First-principles data

DFT-r2SCAN run on cubic K2Pt (space group Fm-3m, #225) finished: ρ = 4.22 g/cc, crystal binding energy relative to isolated atoms = 2.49 eV/atom